Computed values

Crystal	Symmetry	Theory	Remark	Result
Rh3Co4	R3m	r²SCAN	doubtful	unit cell volume (hexagonal axes) 260.5 Å³; number of atoms in the cell 21; volume per atom 12.40 Å³
TiSnSe	P4/nmm	r²SCAN	-	volume of the unit cell (6 atoms) 122.0 Å³
In5P3S3	Pmm2	r²SCAN	-	volume of the unit cell (Z = 1) 294.4 Å³
Sr2ZrPbO6	Pmm2	r2SCAN+rVV10	-	unit cell volume (10 atoms) 146.7 Å³
monoclinic hafnium molybdate	C2/c	r²SCAN	-	volume of the unit cell (Z = 4) 568.0 Å³; volume per atom 12.91 Å³
TlGaTe2	I4/mcm	PBE0	-	cell volume V (Z = 4) 507.4 Å³
BiCu3S3	P212121	PBE0	-	conventional cell volume (28 atoms) 557.5 Å³
Ba2Mg15Al2	C2/m	r2SCAN+rVV10	-	volume of the unit cell (Z = 2) 952.7 Å³; volume per atom 25.07 Å³
KSmSe2	R-3m	r²SCAN	-	volume of the conventional unit cell (hexagonal axes) 369.5 Å³; number of atoms in the cell 12
SbTe4	P4/mcc	PET-OMat-S (machine-learned potential)	-	volume of the unit cell (10 atoms) 340.7 Å³
body-centered cubic nickel	-	CHGNet 0.3.0 (machine-learned potential)	-	unit-cell volume 21.61 Å³; number of atoms in the cell 2
Al6P2NAs3	P31m	MACE-MPA-0 (machine-learned potential)	-	volume of the conventional unit cell (12 atoms) 236.1 Å³; volume per atom 19.67 Å³
Sc2CI	P63/mmc	r2SCAN+rVV10	-	cell volume (Z = 2) 149.0 Å³
ordered PbGe0.25Sn0.75	P-43m	GGA-PBEsol	-	unit cell volume (8 atoms) 291.4 Å³
NaGeBr3	R-3	r2SCAN+rVV10	-	conventional cell volume (hexagonal axes, 30 atoms) 912.0 Å³
Na3Bi3O8	C2/m	r²SCAN	-	unit cell volume (28 atoms) 448.0 Å³